With GGA-PBEsol, we obtain for Cd2SnGeBi4 [Ama2, #40] a cell volume V of 1146 Å³, a number of formula units Z of 4 and a volume per atom of 35.81 Å³.

With PET-OMAD-S (machine-learned potential), we obtain for L12 trititanium aluminide [Pm-3m, #221] a cell volume V (Z = 1) of 64.41 Å³.

With GGA-PBEsol, we obtain for Al2Zr2Zn [I4/mmm, #139] a volume of the unit cell of 177.8 Å³ and a number of formula units Z of 2.

With r²SCAN, we obtain for cubic perovskite sodium tantalate a unit cell volume (5 atoms) of 61.35 Å³.

Calculations on bismuth magnesium titanate [R3, #146] with r²SCANh yield a volume of the unit cell (hexagonal axes, Z = 3) of 376.2 Å³.

Calculations on LiCd2GaTe4 [I-42m] with SCAN+rVV10 yield a volume of the conventional unit cell of 512.3 Å³ and a number of formula units Z of 2.

With r²SCAN+U, we obtain for CoP3O9 [Pccn, #56] a unit-cell volume (Z = 4) of 651.6 Å³.

Calculations on GaSe [Fm-3m] with HSE yield a cell volume of 163.7 Å³ and a number of formula units Z of 4.

Calculations on HfTi3Zr8N4 [C2/m, #12] with r²SCAN yield a cell volume of 551.2 Å³ and a number of formula units Z of 2.

Calculations on V6ReTc [I4/mmm, #139] with r²SCAN yield a conventional cell volume of 214.6 Å³ and a number of formula units Z of 2.

With rev-vdW-DF2, we obtain for TiZr2Se3Te3 [P3m1] a volume of the unit cell (Z = 1) of 233.8 Å³.

With LDA, we obtain for ScRhAu2 [I4/mmm, #139] a volume of the unit cell (8 atoms) of 127.2 Å³.